{"formula": "RhIr5Si4", "sg": "C2/m", "xc": "PET-OMat-S (machine-learned potential)", "lowest optical phonon at the zone centre (negative if imaginary) [cm⁻¹]": 77.43}
{"formula": "C8H7ClFNO", "sg": "Cc", "xc": "r²SCAN+rVV10", "energy above hull [meV/atom]": 285, "cohesive energy [eV/atom]": 4.92, "density [g/cm³]": 1.59}
{"formula": "Sn2Mn2Sc", "sg": "I4/mmm", "xc": "r2SCAN", "mean interband ε2 from 800 to 2500 nm": 29}
{"formula": "Cu2Zn", "sg": "I41/amd", "xc": "r2SCAN", "resistivity times mean free path along worst axis [×10⁻¹⁶ Ω m²]": 7.68}